Simulation summary

## HfSnS2 (P63/mmc)
r²SCAN+rVV10, with independent particles results
film's extinction coefficient k at 193 nm: 1.86
film's refractive index n at 193 nm: 2.04
thickness for an optical density of 3 at 193 nm: 57 nm

## Fe5Ir (Cmmm)
r²SCAN, with independent particles results
film's extinction coefficient k at 193 nm: 1.97
film's refractive index n at 193 nm: 1.14
thickness for an optical density of 3 at 193 nm: 57 nm